DFT results

Sn$_{5}$Se$_{6}$ (C2/m, No. 12), 119Sn Mössbauer spectroscopy | r2SCAN+rVV10 | ⟨δ⟩ relative to CaSnO$_{3}$ or SnO$_{2}$ 3.23 mm/s
Ba$_{2}$Pt$_{3}$Sn$_{5}$ (Ibam, No. 72), 119Sn Mössbauer spectroscopy | DFT (r2SCAN) | ⟨δ⟩ relative to CaSnO$_{3}$ or SnO$_{2}$ 1.99 mm/s
Ba$_{2}$Rh$_{2}$Sn$_{3}$ (C2/m, No. 12), 119Sn Mössbauer spectroscopy | DFT (r2SCAN) | ⟨δ⟩ relative to CaSnO$_{3}$ or SnO$_{2}$ 1.88 mm/s
Sr$_{2}$MgNi$_{3}$Sn$_{4}$ (P$\bar{4}$m2, No. 115), 119Sn Mössbauer spectroscopy | DFT (r2SCAN) | ⟨δ⟩ relative to CaSnO$_{3}$ or SnO$_{2}$ 1.84 mm/s
BaIn$_{2}$Sn$_{6}$ (Immm, No. 71), 119Sn Mössbauer spectroscopy | DFT (r2SCAN) | ⟨δ⟩ relative to CaSnO$_{3}$ or SnO$_{2}$ 2.55 mm/s
La2Rh3ZnSn4 (P-4m2), 119Sn Mössbauer spectrum | DFT (r2SCAN) | ⟨δ⟩ relative to CaSnO$_{3}$ or SnO$_{2}$ 1.68 mm/s
La$_{2}$Ni$_{4}$InSn$_{3}$ (P$\bar{4}$m2, No. 115), 119Sn Mössbauer spectroscopy | DFT (r2SCAN) | ⟨δ⟩ relative to CaSnO$_{3}$ or SnO$_{2}$ 1.69 mm/s
Sc$_{9}$Sn$_{3}$N$_{2}$ (P$\bar{3}$m1, No. 164), 119Sn Mössbauer spectroscopy | DFT (r2SCAN) | ⟨δ⟩ relative to CaSnO$_{3}$ or SnO$_{2}$ 1.57 mm/s